Calculated properties

At the r2SCAN level, Ni$_2$ZnSi (space group Fm-3m) shows an enthalpy of formation of -0.4 eV atom⁻¹.

According to r2SCAN, MnAg2Au (space group Pmm2) has an enthalpy of formation of -0.1 eV atom⁻¹.

According to r2SCAN shifted to the HSE06 gap, RbLiHo2O4 (space group Cmcm) has a long-wavelength limit of the optical refractive index n$_∞$ of 1.84, an electronic part of the relative permittivity (ε$_{el}$) of 3.39, a n at 589 nm of 1.87, a Δn(λ → ∞) of 0.032, an optical anisotropy Δn (589 nm) of 0.035 and an Abbe no. of 44.

At the r2SCAN level, Nb$_3$Mo$_5$ (space group C2) shows a λ$_{ep}$ of 0.268 and an electron mean free path at room temperature of 16.09 nm.